r2SCAN+D3(BJ)+SOC run on TaNb₂Ag₆ (No. 166) finished: unit cell volume (hexagonal axes) = 452.6 Å³, number of formula units Z = 3